First-principles data

Q: What does r²SCAN give for ZnPtIrO6 (P-31c)?
A: The quadrupole coupling size (O) is 6.16 MHz and the highest NQR line (O) is 1.79 MHz.

Q: What does PBEsol+SOC give for PtIr3Ge2 (P-6m2)?
A: The density of states within about 0.2 eV of the Fermi level is 0.449 states/eV per atom.

Q: What does r²SCAN with HSE06 band edges give for a Si-site vacancy in Cu2ZnSiTe3S (Cm) (growth conditions most conducive to defect formation)?
A: The formation energy with Fermi level at valence band top (charge +2) is 2.07 eV, the formation energy with Fermi level at valence band top (charge +1) is 2.32 eV and the formation energy with Fermi level at valence band top (charge -4) is 5.57 eV.

Q: What does r²SCAN+rVV10 give for C20H18F8I2N4O2 (P-1)?
A: The field gradient Vzz (O) is -14.3 ×10²¹ V/m², the field gradient's asymmetry (O) is 0.45, the quadrupole coupling size (O) is 8.88 MHz, the highest NQR line (O) is 2.57 MHz, the field gradient Vzz (I) is 126 ×10²¹ V/m² and the field gradient's asymmetry (I) is 0.03.

Task: estimate the HSE result for Bi5InO6(NO3)4F2 (P2).
Answer: theoretical band gap 3.83 eV

Q: What does r²SCAN give for Ba3Gd2O7 (I4/mmm)?
A: The plasma frequency is 2.61 eV, the rms Fermi velocity is 6.58 ×10⁵ m/s, the resistivity times mean free path is 47.3 ×10⁻¹⁶ Ω m², the lowest plasma frequency is 0.04 eV, the highest plasma frequency is 3.20 eV and the resistivity times mean free path along best axis is 31.5 ×10⁻¹⁶ Ω m².

Q: What does r²SCAN+U give for Nb9WO25 (C2)?
A: The elastic constant (C44) is 49.2 GPa, the elastic constant (C55) is 83.9 GPa, the elastic constant (C66) is 49.9 GPa, the elastic constant (C15) is 48.4 GPa, the elastic constant (C25) is 0.2 GPa and the elastic constant (C35) is -49.1 GPa.

Task: estimate the r²SCAN+rVV10 result for SrYScTe4 (P2/m) (at T = 600 K).
Answer: frequency below which heat is carried in 100 nm grains (50%) 50 cm-1 and frequency below which heat is carried in 100 nm grains (90%) 110 cm-1

Task: estimate the r²SCAN result for the half-Heusler TiNiSn(331) surface (treated as non-magnetic) (remark: may be polar).
Answer: surface energy 2.09 J/m²

Q: What does r²SCAN give for Sc6Se5S (C2/m)?
A: The field gradient Vzz (S) is 0.12 ×10²¹ V/m², the field gradient's asymmetry (S) is 0.33, the quadrupole coupling size (S) is 0.204 MHz and the highest NQR line (S) is 0.104 MHz.

Q: What does r²SCAN give for AgRh(PO4)2 (P-1) (remark: may be too low, without LO-TO splitting)?
A: The highest phonon frequency is 1103 cm-1.

Task: estimate the PET-OMat-S (machine-learned potential) result for Ni3B2 (Imma).
Answer: lowest optical phonon at the zone centre (negative if imaginary) 102.4 cm⁻¹

Task: estimate the GGA-PBEsol result for Nb3Ru5Ir4 (Pmmm) (same cell size and shape as Nb3Ru5Co4).
Answer: elastic Debye temperature 526.1 K

Q: What does r²SCAN+SOC give for Rb2Ag2SeTe (P-6m2) (-3% biaxial strain in the (10-10) plane)?
A: The energy relative to the unstrained cell is 9.445 meV/atom and the mean in-plane stress, positive in tension is -1.641 GPa.

Task: estimate the r²SCAN result for LaNiIr (C2/m).
Answer: plasma frequency 2.84 eV, rms Fermi velocity 3.75 ×10⁵ m/s, resistivity times mean free path 25.1 ×10⁻¹⁶ Ω m², lowest plasma frequency 1.98 eV, highest plasma frequency 3.35 eV and resistivity times mean free path along best axis 18.0 ×10⁻¹⁶ Ω m²

Q: What does r²SCAN give for YCu2Al9 (I41/amd)?
A: The electrons per atom (filled shells, Y 4d) is 2.1, the band centre from the Fermi level (filled shells, Y 4d) is -2.53 eV, the electrons per atom (filled shells, Cu 3d) is 9.7, the band centre from the Fermi level (filled shells, Cu 3d) is -4.39 eV, the electrons per atom (filled shells, Al 3p) is 2.2 and the band centre from the Fermi level (filled shells, Al 3p) is -4.40 eV.

Task: estimate the r²SCAN+rVV10 result for C11H15NO (P-1).
Answer: distance to the next valence band 0.01 eV

Task: estimate the r²SCAN result for the double perovskite La2MgGeO6(10-14) surface.
Answer: surface energy 1.22 J/m²

Task: estimate the derived from AMSET without the carriers' screening of phonons (r²SCAN's bands fitted to HSE06's, with spin-orbit coupling), and from the phonons' Boltzmann equation (r²SCAN+rVV10) result for CdInSbTe (Pca21) (temperature: 600, bands: hse06, carriers: holes, doping: 19).
Answer: peak figure of merit with holes at 600 K for the lattice scaled from 300 K 0.418

Q: What does GGA-PBEsol give for Cu2SiS2Te (Imm2) (16 GPa)?
A: The lowest optical phonon at the zone centre (negative if imaginary) is 35.30 cm⁻¹.

Q: What does r²SCAN give for SrMg11Pt (C2/m) (remark: metallic, and in good metals electrons carry most of the heat)?
A: The bulk over shear modulus is 2.11, the longitudinal sound speed is 4.79 km/s, the transverse sound speed is 2.58 km/s, the mean sound speed is 2.88 km/s, the Debye temperature is 301 K and the minimum lattice thermal conductivity is 0.68 W/(m K).

Task: estimate the r²SCAN+U and HSE06 result for GaMoO4 (I41md).
Answer: largest longitudinal e 2.25 C/m², largest longitudinal d 7.4 pC/N, largest shear d 6.8 pC/N, size of hydrostatic d 4.7 pC/N, largest longitudinal g 41.4 mV m/N and largest thickness coupling k2 7.9 %

Task: estimate the r²SCAN+rVV10 result for C14H30O22S2Zn (P-1).
Answer: distance to the next valence band 0.32 eV

Task: estimate the a learned potential, on slabs that it relaxed and DFT didn't result for V2B (I4/mcm).
Answer: mean surface energy of the equilibrium shape, from slabs that a learned potential relaxed and DFT didn't 3.71 J/m², share of the equilibrium shape on its main form of face, from slabs that a learned potential relaxed and DFT didn't 43.2 %, flatness of the equilibrium shape, from slabs that a learned potential relaxed and DFT didn't 1.07, elongation of the equilibrium shape, from slabs that a learned potential relaxed and DFT didn't 1 and sphericity of the equilibrium shape, from slabs that a learned potential relaxed and DFT didn't 0.98

Q: What does r²SCAN+rVV10 give for C22H24N2NiO8 (P-1)?
A: The electron mass (at 18° from [1−11]) is 2.0 m_e, the electron mass (at 21° from [011]) is 4.8 m_e and the electron mass (at 18° from [11−1]) is 8.2 m_e.

Task: estimate the r²SCAN result for DyRu2B (Pnma).
Answer: formation energy -0.51 eV per atom

Task: estimate the r²SCAN result for Ba4AuO (I41/a).
Answer: mean Bader charge (Ba) 0.84 e, mean Bader charge (Au) -1.85 e and mean Bader charge (O) -1.51 e

Q: What does r²SCAN give for Sc3ZrIn (C2/m)?
A: The plasma frequency is 2.47 eV, the rms Fermi velocity is 2.64 ×10⁵ m/s, the resistivity times mean free path is 23.6 ×10⁻¹⁶ Ω m², the lowest plasma frequency is 1.56 eV, the highest plasma frequency is 3.51 eV and the resistivity times mean free path along best axis is 13.3 ×10⁻¹⁶ Ω m².

Q: What does r²SCAN give for Sc3InS (Pnma)?
A: The shear modulus is 49 GPa.

Task: estimate the HSE result for VOF2 (I4cm).
Answer: net magnetic moment 0.00 μB per atom

Task: estimate the HSE result for SrCaS4 (P4/nbm).
Answer: theoretical band gap 2.31 eV

Q: What does r²SCAN give for Mg8AgSn2 (C2/m)?
A: The width of hyperbolic range is 0.00 eV and the mean interband ε2 from 800 to 2500 nm is 48.